First-principles data

compound; space group; case; method; remark; result
InLiP2O7; No. 4; -; DFT-r2SCAN; -; "elastic constant (C11) 115 GPa; elastic constant (C12) 39.3 GPa; elastic constant (C13) 46.7 GPa; elastic constant (C22) 112 GPa; elastic constant (C23) 50.0 GPa; elastic constant (C33) 117 GPa"
intermetallic NiRh4Cu; No. 123; -; r2SCAN with spin–orbit coupling; -; spin magnetisation 0.39 T
Mn6AlSi (manganese aluminum silicide); No. 123; -; the RPA on formation and cohesion (on r2SCAN's orbitals); -; cohesive energy by the RPA 3.03 eV per atom
BiVO8Se2; No. 14; on the r2SCAN structure; PBE0; -; calculated least direct gap 4.43 eV
ZrNb5C4 (zirconium niobium carbide); No. 12; -; DFT-r2SCAN; -; "field gradient Vzz (Zr) -0.71 ×10²¹ V/m²; field gradient's asymmetry (Zr) 0.93; quadrupole coupling size (Zr) 3.03 MHz; highest NQR line (Zr) 0.811 MHz"
intermetallic Rh5ZnGa4; No. 123; -; DFT-r2SCAN; -; "field gradient Vzz (Zn) 0.72 ×10²¹ V/m²; field gradient's asymmetry (Zn) 0.00; quadrupole coupling size (Zn) 2.12 MHz; highest NQR line (Zn) 0.635 MHz"
Ac2LiSbS6; No. 14; -; DFT-r2SCAN; -; "mean Bader basin volume (Li) 3.6 Å³; mean Bader basin volume (Ac) 24.2 Å³; mean Bader basin volume (Sb) 14.5 Å³; mean Bader basin volume (S) 28.4 Å³"
Li2PbMgO4 (lithium lead magnesium oxide); No. 119; -; DD-RSH-CAM with spin-orbit coupling; -; calculated excess of the least direct gap over the band gap by DD-RSH-CAM 0.81 eV
amorphous Si88Ti12 oxide; -; -; r2SCAN+rVV10; a learned potential made the glass; "density 2.378 g/cm³; Young's modulus 68.557 GPa; mean coordination of the cations 4.040; mean bond length 1.647 Å; formation energy -2.997 eV/atom"
ScHf4N5; R-3m; -; DFT-r2SCAN; -; "interband ε2 (3 eV) 0.61; interband ε2 (5 eV) 3.2"
MgCdI4 (magnesium cadmium iodide); No. 10; two-dimensional (2D) nanosheet, 2 layers; SevenNet-0+D3(BJ) (machine-learned potential); -; cleavage energy 0.21 J/m²
Mn2Cs3Cl2F5; No. 139; -; r2SCAN+U; -; "electrons per atom (filled shells, F 2p) 5.8; band centre from the valence band top (filled shells, F 2p) -2.86 eV"
Ca3GaN3; Cmcm; at 300 K; DFT-r2SCAN; -; "lattice thermal conductivity 5.4 W/(m K); isotopically pure lattice thermal conductivity 5.5 W/(m K); lattice thermal conductivity in 100 nm grains 3.8 W/(m K); lattice thermal diffusivity 2.5 mm²/s; isochoric heat capacity 2.15 MJ/(m³ K); heat capacity weighted anharmonic linewidth percent of frequency 2.1"
ZrSb; P213; (110) surface; r2SCAN+rVV10; -; work function 4.54 eV
SnKFBr2; No. 11; two-dimensional (2D) nanosheet, 2 layers; vdW-DF2; -; surface ionization energy 6.21 eV
ZnSeO3; No. 62; oxygen monovacancy (VO), site 8d at 0.19 0.08 0.37; r2SCAN with HSE06 band edges; further charges may be stable; "zero phonon line (hole capture at charge -2) 2.86 eV; relaxation energy (hole capture at charge -2) 1.29 eV; mean phonon energy (hole capture at charge -2) 31 meV; lower bound on the Huang Rhys factor (hole capture at charge -2) 41.8; classical barrier to nonradiative capture (hole capture at charge -2) 0.48 eV; emission peak if radiative (hole capture at charge -2) 1.57 eV"
CoCrS3; P21/m; -; DFT-r2SCAN; -; "energy above hull 66 meV/atom; cohesive energy 4.14 eV/atom; density 4.22 g/cm³"
intermetallic Y2CuAl3; No. 194; -; DFT-r2SCAN; metallic, and in good metals electrons carry most of the heat; "bulk over shear modulus 1.41; longitudinal sound speed 6.01 km/s; transverse sound speed 3.62 km/s; mean sound speed 4.01 km/s; Debye temperature 445 K; minimum lattice thermal conductivity 1.0 W/(m K)"
C14H8S4; No. 2; -; r2SCAN+rVV10; -; "nearest neighbours (C–H) 1.08 Å; nearest neighbours (C–C) 1.35 Å; nearest neighbours (C–S) 1.75 Å"
CdLi2SiSe4; No. 82; -; r2SCAN+D3(BJ); -; hole mass (harmonic mean over directions) 1.045 m_e
CuGd3GeS7; No. 173; -; DFT-HSE06; -; "electronic permittivity 6.70; refractive index 2.59; birefringence 0.037; reflectance below the gap 0.196; electronic polarisability 39.1 Å³ per formula unit"
intermetallic LaNiZn; No. 189; -; optB88-vdW; doubtful: it includes the strain energy of another functional's geometry; energy of formation -0.38 eV per atom
Tl4Nb2S11 (thallium niobium sulfide); No. 2; on the r2SCAN+rVV10 structure; r2SCAN0; -; calculated band gap 2.67 eV
RbKMoS4 (rubidium potassium molybdenum sulfide); No. 11; -; r2SCAN+rVV10; -; "mean Bader charge (Rb) 0.85 e; mean Bader charge (K) 0.83 e; mean Bader charge (Mo) 1.62 e; mean Bader charge (S) -0.82 e"
SrGeTa2O8; No. 12; -; mBEEF; doubtful; hole mass (harmonic mean over directions) 2.163 m_e
Cu2PdSi (copper palladium silicide); No. 63; -; DFT-r2SCAN; -; "field gradient Vzz (Cu) 1.55 ×10²¹ V/m²; field gradient's asymmetry (Cu) 0.69; quadrupole coupling size (Cu) 8.23 MHz; highest NQR line (Cu) 4.43 MHz; field gradient Vzz (Pd) -3.65 ×10²¹ V/m²; field gradient's asymmetry (Pd) 0.86"
Mg2HgTe3 (magnesium mercury telluride); No. 9; -; HSE06 with spin–orbit coupling; -; "undoped Seebeck coefficient (best conducting, 900 K) -621 μV/K; undoped Seebeck coefficient (second, 900 K) -585 μV/K; undoped Seebeck coefficient (third, 900 K) -627 μV/K"
C; Fd-3m; interstitial Na, in the growth that favours it most; r2SCAN with HSE06 band edges; further charges may be stable; formation energy with Fermi level in mid gap 17.55 eV
intermetallic LaIrIn4; No. 63; -; DFT-r2SCAN; -; calculated band gap 0.00 eV
PbGe2I6; No. 166; -; r2SCAN+rVV10; -; mean electron mass 0.39 electron masses
K2AgBiF6 (potassium silver bismuth fluoride); No. 14; -; DFT-r2SCAN; -; "field gradient Vzz (Bi) 4.21 ×10²¹ V/m²; field gradient's asymmetry (Bi) 0.21; quadrupole coupling size (Bi) 42.9 MHz; highest NQR line (Bi) 7.13 MHz"
C14H10F4I2N6; No. 14; -; r2SCAN+rVV10; -; "energy above hull 331 meV/atom; cohesive energy 4.83 eV/atom; density 2.34 g/cm³; formation energy with spin-orbit coupling -0.199 eV/atom"